When CaMg2Bi2 (P-3m1, trigonal) (at 2 GPa) is calculated with DFT (PBEsol), the elastic constant C13 is 28.54 GPa, the elastic constant C33 is 71.39 GPa, the elastic constant C44 is 30.33 GPa, the Poisson's ratio (Hill average) is 0.262, the longitudinal speed of sound in a polycrystal is 3.683 km/s and the transverse speed of sound in a polycrystal is 2.092 km/s.